Computed values

Crystal; Symmetry; Functional; Result
NbNiAs2; Pnma; DFT (r2SCAN); "unit cell volume 247.0 Å³; number of formula units Z 4"
ditantalum silicide; I4/mcm; vdW-DF-C09; unit cell volume (12 atoms) 191.0 Å³
Pt12ZnSn3; P4/mmm; DFT (r2SCAN); "unit cell volume 254.6 Å³; number of atoms in the cell 16"
WPt3S8; C2/m; rVV10; unit cell volume (24 atoms) 466.6 Å³